A neutral La vacancy in LaIr3Pt2 (P6/mmm) (36-atom cell) was studied in HSE, where its density of states within about 0.4 eV of the Fermi level equals 0.574 states/eV per atom.
1T-PtSe2 (P-3m1) was studied in r²SCAN+rVV10+SOC, where its density of states within about 0.4 eV of the Fermi level equals 0.182 states/eV per atom.
Within HISS, Sc2Ru3Sn (C2/m) is found to have a density of states within about 0.4 eV of the Fermi level of 0.421 states/eV per atom.
Within r²SCAN, NbCo9Al2 (P4/mmm) is found to have a density of states within about 0.4 eV of the Fermi level of 0.795 states/eV per atom, a spin polarisation near the Fermi level of -69.70 % and a largest spin moment on one atom of 1.594 μB.
Within HSE, MoWRu6Ge8 (R3) is found to have a density of states within about 0.4 eV of the Fermi level of 0.365 states/eV per atom.
Ge3Bi2S6 (R3m) was studied in rVV10, where its density of states within about 0.4 eV of the Fermi level equals 0.220 states/eV per atom, its shear modulus (Hill average) equals 16.18 GPa, its Young's modulus (Hill average) equals 41.92 GPa, its elastic constant C11 equals 65.94 GPa, its elastic constant C12 equals 30.38 GPa and its elastic constant C13 equals 21.45 GPa.
Mg3CdHf4Ni6 (Pm) (on the lattice of Mg3CdHf4Pt6) was studied in rVV10 (remark: doubtful: the average over energy may be far from the value at the Fermi level itself, and can even change the other way), where its density of states within about 0.4 eV of the Fermi level equals 0.807 states/eV per atom.
Ti3TaNb2W3Al3 (Cmm2) was studied in rSCAN, where its density of states within about 0.4 eV of the Fermi level equals 0.535 states/eV per atom.